| crystal | space group | case | functional | remark | result | experimental value |
|---|---|---|---|---|---|---|
| Pd6As | P4/mmm | - | r2SCAN | - | energy above the convex hull 9 meV per atom; energy of cohesion 4.15 eV/atom; density of states at the Fermi level 0.57 per eV per atom; band value of the electronic specific heat coefficient 9.45 mJ/(mol K²); mass density 10.84 g/cc | - |
| ScZrZnAl | P4mm | - | r2SCAN | - | energy above the convex hull 52 meV per atom; energy of cohesion 4.12 eV/atom; density of states at the Fermi level 0.30 per eV per atom; band value of the electronic specific heat coefficient 2.84 mJ/(mol K²); mass density 5.06 g/cc | - |
| YIr3B | Pm-3m | - | r2SCAN, harmonic, at constant volume | - | harmonic vibrational heat capacity at 298 K calculated with r2SCAN 108.5 J/(mol K) | - |
| AgBiOF2 | Cmcm | - | r2SCAN | - | vibrational contribution to the entropy at 50 K 25.0 J/(mol K); vibrational contribution to the entropy at 100 K 62.0 J/(mol K); vibrational contribution to the entropy at 200 K 122.0 J/(mol K); vibrational contribution to the entropy at 298 K 165.0 J/(mol K); vibrational contribution to the entropy at 600 K 247.5 J/(mol K); vibrational contribution to the entropy at 1000 K 310.0 J/(mol K) | - |
| KIO3 | R3c | - | r2SCAN | - | vibrational contribution to the entropy at 50 K 23.5 J/(mol K); vibrational contribution to the entropy at 100 K 59.5 J/(mol K); vibrational contribution to the entropy at 200 K 113.5 J/(mol K); vibrational contribution to the entropy at 298 K 152.0 J/(mol K); vibrational contribution to the entropy at 600 K 229.5 J/(mol K); vibrational contribution to the entropy at 1000 K 290.5 J/(mol K) | KIO3 (P1): standard entropy 152 J/(mol K) (298 K) |
| Ti6Nb2Al | C2/m | - | r2SCAN | - | energy above the convex hull 75 meV per atom; energy of cohesion 5.01 eV/atom; density of states at the Fermi level 0.99 per eV per atom; band value of the electronic specific heat coefficient 20.97 mJ/(mol K²); mass density 5.37 g/cc | - |
| VFeCoNi | Pmmm | on the lattice of VRuCoNi | PBEsol+DMFT | - | γ_el 27.152 mJ/(mol K²) | - |
| Cr3Ni12Zn | P4/mmm | - | r2SCAN | - | energy above the convex hull 15 meV per atom; energy of cohesion 4.25 eV/atom; density of states at the Fermi level 0.94 per eV per atom; band value of the electronic specific heat coefficient 35.5 mJ/(mol K²); mass density 8.76 g/cc | - |
| Li2HF | C2/m | - | PET-OMAD-S (machine-learned potential) | doubtful | linear CTE α_avg (300 K) 35.55 10⁻⁶/K; thermodynamic Grüneisen parameter γ_th at 300 K 1.581; Cp (300 K) 69.64 J/(mol K); entropy at 298.15 K 52.80 J/(mol K) | - |
| NbSi2 | Cmcm | - | PBEsol+DMFT | - | γ_el 3.189 mJ/(mol K²) | NbSi2 (P6222): Sommerfeld coefficient 3.45 mJ/(mol K²) (low-temperature specific heat) |
| Heusler Pd2TiSn | Fm-3m | - | r2SCAN | - | energy above the convex hull 25 meV per atom; energy of cohesion 4.64 eV/atom; density of states at the Fermi level 0.57 per eV per atom; band value of the electronic specific heat coefficient 5.40 mJ/(mol K²); mass density 9.53 g/cc; ΔE_f with SOC -0.603 eV/atom | - |
| BaPdRuO6 | P312 | - | r2SCAN | - | energy above the convex hull 43 meV per atom; energy of cohesion 4.61 eV/atom; density of states at the Fermi level 0.31 per eV per atom; band value of the electronic specific heat coefficient 6.48 mJ/(mol K²); mass density 5.45 g/cc | - |
| MgInAlO4 | P4122 | - | r2SCAN | - | isochoric heat capacity C_V at T = 50 K 10.5 J/(mol K); isochoric heat capacity C_V at T = 100 K 37.8 J/(mol K); isochoric heat capacity C_V at T = 200 K 92.4 J/(mol K); isochoric heat capacity C_V at T = 298 K 125.3 J/(mol K); isochoric heat capacity C_V at T = 600 K 159.6 J/(mol K); isochoric heat capacity C_V at T = 1000 K 168.7 J/(mol K) | - |
| Y2Cu7Zn3 | P2/m | - | r2SCAN | - | energy above the convex hull 1 meV per atom; energy of cohesion 3.60 eV/atom; density of states at the Fermi level 0.52 per eV per atom; band value of the electronic specific heat coefficient 14.9 mJ/(mol K²); mass density 7.51 g/cc | - |
| B1 MgTe | - | - | PBEsol | - | linear CTE α_avg (300 K) 18.52 10⁻⁶/K; thermodynamic Grüneisen parameter γ_th at 300 K 1.811; Cp (300 K) 49.40 J/(mol K); entropy at 298.15 K 78.98 J/(mol K) | MgTe (phase not stated): standard entropy 74.48 J/(mol K) (298.15 K) |
| PmErIn2Te4 | P2/m | - | r2SCAN+rVV10 | 4f levels left out | energy above the convex hull 33 meV per atom; density of states at the Fermi level 0.03 per eV per atom; band value of the electronic specific heat coefficient 0.48 mJ/(mol K²); mass density 6.51 g/cc; ΔE_f with SOC -1.118 eV/atom | - |
| Mo8Al3B | P422 | - | PBEsol+DMFT | - | γ_el 24.64 mJ/(mol K²) | - |
| CoCu | P3m1 | - | PBEsol+DMFT | - | γ_el 16.822 mJ/(mol K²) | - |
| half-Heusler UNiSn | - | - | r2SCAN | - | energy above the convex hull 0.0 meV per atom; energy of cohesion 4.83 eV/atom; density of states at the Fermi level 0.17 per eV per atom; band value of the electronic specific heat coefficient 1.20 mJ/(mol K²); mass density 10.5 g/cc; ΔE_f with SOC -0.387 eV/atom | Sommerfeld coefficient 28.11 mJ/(mol K²) (MgAgAs type) |
| Mo6PtIr | Pm-3 | - | PBEsol+DMFT | - | γ_el 24.400 mJ/(mol K²) | - |
| SrCa(O2)2 | C2 | - | r2SCAN | - | isochoric heat capacity C_V at T = 50 K 17.4 J/(mol K); isochoric heat capacity C_V at T = 100 K 57.6 J/(mol K); isochoric heat capacity C_V at T = 200 K 104.4 J/(mol K); isochoric heat capacity C_V at T = 298 K 122.4 J/(mol K); isochoric heat capacity C_V at T = 600 K 140.4 J/(mol K); isochoric heat capacity C_V at T = 1000 K 146.4 J/(mol K) | - |
| YSc4S4 | C2/m | - | r2SCAN | - | energy above the convex hull 39 meV per atom; energy of cohesion 5.44 eV/atom; density of states at the Fermi level 0.56 per eV per atom; band value of the electronic specific heat coefficient 11.97 mJ/(mol K²); mass density 3.71 g/cc | - |
| InOCl | Pmmn | - | r2SCAN+rVV10 | - | isochoric heat capacity C_V at T = 50 K 16.2 J/(mol K); isochoric heat capacity C_V at T = 100 K 34.5 J/(mol K); isochoric heat capacity C_V at T = 200 K 55.2 J/(mol K); isochoric heat capacity C_V at T = 298 K 63.9 J/(mol K); isochoric heat capacity C_V at T = 600 K 71.7 J/(mol K); isochoric heat capacity C_V at T = 1000 K 73.5 J/(mol K) | - |
| Zr4PdAs | P4/mcc | - | r2SCAN | - | energy above the convex hull 67 meV per atom; energy of cohesion 5.67 eV/atom; density of states at the Fermi level 0.83 per eV per atom; band value of the electronic specific heat coefficient 11.82 mJ/(mol K²); mass density 7.54 g/cc | - |
| BaAu11In | C2/m | - | r2SCAN | - | energy above the convex hull 21 meV per atom; energy of cohesion 3.49 eV/atom; density of states at the Fermi level 0.28 per eV per atom; band value of the electronic specific heat coefficient 8.6 mJ/(mol K²); mass density 15.37 g/cc; ΔE_f with SOC -0.245 eV/atom | - |
| Co3Ni2Pt4 | C2/m | - | r2SCAN | - | energy above the convex hull 19 meV per atom; energy of cohesion 5.25 eV/atom; density of states at the Fermi level 0.69 per eV per atom; band value of the electronic specific heat coefficient 14.58 mJ/(mol K²); mass density 15.25 g/cc; ΔE_f with SOC -0.108 eV/atom | - |
| TaPd6Au5 | Cmmm | - | r2SCAN | - | energy above the convex hull 0.0 meV per atom; energy of cohesion 4.40 eV/atom; density of states at the Fermi level 0.28 per eV per atom; band value of the electronic specific heat coefficient 8.0 mJ/(mol K²); mass density 15.54 g/cc; ΔE_f with SOC -0.267 eV/atom | - |
| PtAgAu2 | Cm | - | r2SCAN | - | energy above the convex hull 24 meV per atom; energy of cohesion 3.88 eV/atom; density of states at the Fermi level 0.34 per eV per atom; band value of the electronic specific heat coefficient 3.24 mJ/(mol K²); mass density 17.24 g/cc; ΔE_f with SOC -0.025 eV/atom | - |
| Ni7SbAs2 | P63cm | element: Sb | r2SCAN+rVV10, harmonic | - | upper-to-lower edge frequency ratio of the lowest phonon band gap (r2SCAN, 1 if no gap) 1.03; r2SCAN zero-point vibrational energy 31.5 meV per atom; harmonic vibrational entropy at 298 K from r2SCAN 339 J/(mol K); Sb phonon band center from r2SCAN 156 cm^-1; ⟨F⟩_Sb (r²SCAN) 227 N/m; RMS displacement of Sb along one axis at 0 K (r2SCAN) 0.0363 Å | - |
| WFeNiIr | I-4m2 | - | r2SCAN | - | energy above the convex hull 64 meV per atom; energy of cohesion 6.24 eV/atom; density of states at the Fermi level 0.48 per eV per atom; band value of the electronic specific heat coefficient 4.48 mJ/(mol K²); mass density 15.61 g/cc; ΔE_f with SOC -0.138 eV/atom | - |
| Zr4ReZn3 | P4/mmm | - | r2SCAN | - | energy above the convex hull 0.0 meV per atom; energy of cohesion 4.68 eV/atom; density of states at the Fermi level 0.40 per eV per atom; band value of the electronic specific heat coefficient 7.60 mJ/(mol K²); mass density 8.46 g/cc; ΔE_f with SOC -0.335 eV/atom | - |
| MnMoTeO6 | P21212 | - | r2SCAN+U+rVV10 | - | vibrational contribution to the entropy at 50 K 17.1 J/(mol K); vibrational contribution to the entropy at 100 K 56.7 J/(mol K); vibrational contribution to the entropy at 200 K 135.0 J/(mol K); vibrational contribution to the entropy at 298 K 198.0 J/(mol K); vibrational contribution to the entropy at 600 K 332.1 J/(mol K); vibrational contribution to the entropy at 1000 K 440.1 J/(mol K) | - |